DFT results

With PBEsol, we obtain for ordered Sc₀.₇₅Ga₀.₂₅N (Cmmm) a volume of the conventional unit cell (16 atoms) of 173.0 Å³.
Calculations on the cesium lutetium sulfide CsLuS₂ (R-3m) with PBE+D3 yield a cell volume (hexagonal axes, 12 atoms) of 330.9 Å³.
Calculations on intermetallic Ir₃Ru (P4/mmm) with SevenNet-0 (machine-learned potential) yield a unit cell volume (Z = 1) of 57.42 Å³ and a volume per atom of 14.35 Å³.
With vdW-DF3-opt2, we obtain for the strontium indium arsenide SrIn₂As₂ (R-3m) a volume of the conventional unit cell (hexagonal axes) of 428.6 Å³ and a number of formula units Z of 3.